At the DFT (r2SCAN) level, a lithium interstitial defect (Liᵢ) in Al₀.₂₅Hf₀.₁₂₅O₀.₆₂₅ glass (averaged over sites, EF = E_VBM, μ_Li from bcc Li) (remark: the same calculation in HSE06 failed its lab check; a learned potential made the glass) shows a defect formation energy E_f in the +1 charge state of -4.14 eV and a defect formation energy E_f in the 0 charge state of -0.03 eV.